DFT results

MACE-MPA-0 (machine-learned potential) predicts that Ir₂CuZn (#99) (-0.75% [100] uniaxial strain) has an E_strained − E_unstrained of 0.726 meV atom⁻¹ and a longitudinal stress in uniaxial tension (+) or compression (−) of -2.285 GPa. r²SCAN gives B2 IrAl (Pm-3m) (+3% uniaxial strain along [110], other dimensions held) an E_strained − E_unstrained of 15.40 meV atom⁻¹ and a longitudinal stress in uniaxial tension (+) or compression (−) of 11.65 GPa. MACE-MPA-0 (machine-learned potential) gives GeSi₃ (#122) (ε = +3% along [100], all other strain components zero) an E_strained − E_unstrained of 7.155 meV atom⁻¹ and a longitudinal stress in uniaxial tension (+) or compression (−) of 3.615 GPa. r²SCAN gives Ba₂GaNbO₆ (#225) ((111) in-plane biaxial strain of -1.5%) an E_strained − E_unstrained of 6.976 meV atom⁻¹ and a mean in-plane stress (negative in compression) of -5.818 GPa. GGA-PBEsol predicts that CdZn₄O₅ (#160) ((0001) in-plane biaxial strain of +3%, no out-of-plane cell relaxation) has an E_strained − E_unstrained of 19.05 meV atom⁻¹ and a mean in-plane stress (negative in compression) of 7.639 GPa. MEAM (force field) predicts that Pb (#229) (+0.5% [001] uniaxial strain) has an E_strained − E_unstrained of 0.043 meV atom⁻¹ and a longitudinal stress in uniaxial tension (+) or compression (−) of 0.101 GPa. EAM (force field) predicts that NiPtCu₈ (#83) ((001) in-plane biaxial strain of +1.6%, no out-of-plane cell relaxation) has an E_strained − E_unstrained of 4.899 meV atom⁻¹ and a mean in-plane stress (negative in compression) of 3.787 GPa. r²SCAN gives Cu₃AgGa₂Al₂Te₈ (#5) ((001) in-plane biaxial strain of -0.8%) an E_strained − E_unstrained of 1.174 meV atom⁻¹ and a mean in-plane stress (negative in compression) of -0.813 GPa. PET-OMat-S (machine-learned potential) gives SrSi2-type BaSi₂ ((001) in-plane biaxial strain of +2.4%, no out-of-plane cell relaxation) an E_strained − E_unstrained of 9.802 meV atom⁻¹ and a mean in-plane stress (negative in compression) of 2.359 GPa. r²SCAN gives Ga₃AlN₃P (#160) ((0001) in-plane biaxial strain of +2%) an E_strained − E_unstrained of 11.55 meV atom⁻¹ and a mean in-plane stress (negative in compression) of 6.864 GPa. MACE-MPA-0 (machine-learned potential) gives PdCu₂Al₃ (#123) ((001) in-plane biaxial strain of -1.6%) an E_strained − E_unstrained of 1.942 meV atom⁻¹ and a mean in-plane stress (negative in compression) of -1.287 GPa. PET-OMAD-S (machine-learned potential) gives SrIr₂B₂ (#70) ((001) in-plane biaxial strain of +3%) an E_strained − E_unstrained of 18.97 meV atom⁻¹ and a mean in-plane stress (negative in compression) of 6.923 GPa. GGA-PBEsol predicts that guanajuatite (Bi₂Se₃) ((001) in-plane biaxial strain of +0.75%) has an E_strained − E_unstrained of 0.521 meV atom⁻¹ and a mean in-plane stress (negative in compression) of 0.425 GPa. PET-MAD-S 1.6 (machine-learned potential) gives Na₂NiZnO₄ (#10) (-1.2% [100] uniaxial strain) an E_strained − E_unstrained of 0.903 meV atom⁻¹ and a longitudinal stress in uniaxial tension (+) or compression (−) of -2.414 GPa. r²SCAN predicts that Ca2Ir3As4 (P4mm) (+0.75% uniaxial strain along [001]) has an E_strained − E_unstrained of 0.379 meV atom⁻¹ and a longitudinal stress in uniaxial tension (+) or compression (−) of 0.800 GPa. SevenNet-l3i5 (machine-learned potential) predicts that Ta₆W (#12) ((010) in-plane biaxial strain of +4.5%) has an E_strained − E_unstrained of 34.22 meV atom⁻¹ and a mean in-plane stress (negative in compression) of 6.298 GPa.